Sc2IBr3 (C2/m, monoclinic); r²SCAN+rVV10; in-plane m_e* 2.0 m_0; electron DOS mass m_de 6.7 m_0; 300 K effective density of conduction-band states N_C 4.4e+20 cm^-3; energy separation to the next conduction band of the same spin 0.06 eV; effective hole mass 3.8 m_0; in-plane hole mass 3.4 m_0
YBiBr6 (C2, monoclinic); r²SCAN+rVV10; in-plane m_e* 2.6 m_0; electron DOS mass m_de 5.3 m_0; 300 K effective density of conduction-band states N_C 3.1e+20 cm^-3; energy difference between the first and second conduction bands 0.04 eV; effective hole mass 2.0 m_0; in-plane hole mass 1.9 m_0